First-principles data

LiYB4H16 in No. 111
functional: r2SCAN and r2SCAN+rVV10
largest electro-optic tensor element rij: 2.06 pm/V
max. electro-optic FOM (n³r): 8.11 pm/V
max. EO figure of merit n³r/εr (εr parallel to the field): 1.94 pm/V

zinc-blende ZnSe in No. 216
functional: DFT-r2SCAN
largest electro-optic tensor element rij: 2.87 pm/V
max. electro-optic FOM (n³r): 46.6 pm/V
max. EO figure of merit n³r/εr (εr parallel to the field): 4.92 pm/V
refractive index n: 2.531
measured: refractive index = 2.4 (at 2500 nm)

SnScF7 in No. 4
functional: DFT-r2SCAN
largest electro-optic tensor element rij: 0.61 pm/V
max. electro-optic FOM (n³r): 2.17 pm/V
max. EO figure of merit n³r/εr (εr parallel to the field): 0.27 pm/V

Al4InCuS8 in No. 160
functional: DFT-r2SCAN
largest electro-optic tensor element rij: 0.87 pm/V
max. electro-optic FOM (n³r): 13.8 pm/V
max. EO figure of merit n³r/εr (εr parallel to the field): 1.21 pm/V